Simulation summary

According to DFT (r2SCAN), C2InSbSc4 (P-6m2, no. 187) has an average net Bader charge per Sc atom of 1.65 e, an average net Bader charge per In atom of -1.09 e, an average net Bader charge per C atom of -2.24 e and an average net Bader charge per Sb atom of -1.00 e.

According to DFT (PBEsol), Hg3PbS2Te2 (Amm2, no. 38) has a volume per atom of 30.1 Å³ per atom.

At the hybrid DFT (HSE06) level, AgIrF6 (I-4m2) shows a calculated band gap E_g of 2.00 eV.

At the RPA+ on HSE06's orbitals level, diffusion of interstitial bromine in BN (zinc-blende, singly negative) (remark: this method missed its lab check) shows a migration barrier in all three dimensions of 4.06 eV.

According to DFT (r2SCAN), TiSi on Si(001), with segregated N has an interfacial energy σ of 1.27 J/m^2.

At the r²SCAN+rVV10 level, Ga2Se5 (C2/m, no. 12) shows an in-plane m_e* of 0.22 m_0, an electron density-of-states effective mass of 0.47 m_0, a conduction-band effective DOS at 300 K of 8.1e+18 cm⁻³, a gap to the next-higher conduction band of 0.31 eV, a m_h* of 0.75 m_0 and an effective mass of holes within the layers of 0.55 m_0.

At the DFT (r2SCAN) level, BiInN2Ti4 (P-6m2, no. 187) shows a mean Ti Bader volume of 10.3 Å3, a mean In Bader volume of 26.8 Å3, a mean Bi Bader volume of 26.8 Å3 and a mean N Bader volume of 12.5 Å3.

According to DFT (r2SCAN), Ni4Ga3Si (R3) has an interband imaginary permittivity ε″ at 0.5 eV of 9.0, an interband imaginary permittivity ε″ at 0.75 eV of 23, an interband imaginary permittivity ε″ at 1 eV of 31, an interband imaginary permittivity ε″ at 1.25 eV of 26, an interband imaginary permittivity ε″ at 1.5 eV of 21 and an interband imaginary permittivity ε″ at 2 eV of 25.

At the DFT (PBEsol) level, a sheet of CrOCl (+0.5% uniaxial strain in its plane, at right angles to a shortest lattice vector) shows a magnetic moment per atom of 1.00 μ_B/atom.

At the DFT (r2SCAN) level, the (101) surface of chalcopyrite ZnGeAs2 (I-42d) (ending in half a plane of As over Zn, As and Ge) shows an outward displacement of the outermost As atoms relative to the slab centre of -0.20 Å.

At the DFT (r2SCAN) level, Cr2EuKO8 (C2/m, no. 12) shows an effective electron mass in the a direction of 10 m_0 and an electron mass parallel to the b-axis of 25 m_0.

According to r²SCAN+rVV10, a SrMg(100)/MgO(100) junction has a closest atomic contact across the interface of 2.17 Å and an interfacial dipole shift of 1.37 eV.

According to MACE-MPA-0 (machine-learned potential), Al2FeMnPd2Ti2 (P-4m2, no. 115) has a volume per atom of 13.8 Å³ per atom.

According to DFT (r2SCAN), the (110) NiRh3Zn4 surface (P4/mmm, no. 123) (spin polarisation off) has a surface formation energy of 1.86 J/m^2.

According to DFT (r2SCAN), La2O5S2Ti2 (I4/mmm, no. 139) has an electron density-of-states effective mass of 2.1 m_0, a conduction-band effective DOS at 300 K of 7.6e+19 cm⁻³, a gap to the next-higher conduction band of 0.03 eV, a m_h* of 0.75 m_0, a density-of-states mass m_d* for holes of 2.7 m_0 and an effective valence band density of states (300 K) of 1.1e+20 cm⁻³.

According to DFT (r2SCAN), Ni3Al2 (P4/mmm) has a minimum nickel–aluminum bond distance d_min of 2.42 Å and a shortest Ni–Ni distance of 2.43 Å.

At the r²SCAN with HSE06's shift level, a-B0.44Si0.34Na0.22O1.45 (remark: a learned potential made the glass) shows a calculated E_Tauc of 6.951 eV and a n (λ = 633 nm) of 1.447.

According to DFT (r2SCAN), GeY2 (Cmcm, no. 63) has a C_abs/V of a small sphere in water (400–700 nm) of 16 μm²/μm³ and a C_abs/V of a small sphere in water (700–1350 nm) of 5.9 μm²/μm³.

According to r²SCAN+rVV10 with HSE06 band edges, Pa-3 ZnSe2(110) on I41/amd HfSiO4(101) has a valence band offset of ZnSe2 with respect to HfSiO4 of 1.42 eV and a conduction band offset of ZnSe2 with respect to HfSiO4 of -4.21 eV.

At the r²SCAN with spin–orbit coupling level, L12 Co3Ta shows an orbital magnetic moment of tantalum with spins along the a axis of -0.013 μ_B and an orbital magnetic moment of cobalt with spins along the a axis of 0.036 μ_B.

At the DFT (r2SCAN) level, FO4PPu (Pnma, no. 62) shows a m_h* (∥ b) of 1.2 m_0, a m_h* (∥ c) of 6.2 m_0 and a hole effective mass along the a axis of 9.2 m_0.

At the hybrid DFT (HSE06) level, AsAu3Ba2Pb4 (P-4m2, no. 115) shows a calculated band gap E_g of 0.00 eV.

At the DFT (r2SCAN) level, HfIn2Sc (P4/mmm, no. 123) (remark: metallic, and in good metals electrons carry most of the heat) shows a bulk-to-shear modulus ratio of 1.64, a speed of longitudinal sound waves of 4.29 km/s, a transverse speed of sound of 2.49 km/s, a mean sound velocity v_m of 2.76 km/s, a T_D of 294 K and an amorphous limit of the lattice thermal conductivity of 0.66 W m-1 K-1.

At the SevenNet-0 (machine-learned potential) level, OTi6Tl2 (Fm-3m, no. 225) shows a polycrystalline longitudinal sound velocity of 4.754 km/s, a transverse elastic wave velocity in the polycrystal of 1.939 km/s and a Debye temperature from elastic constants of 255.9 K.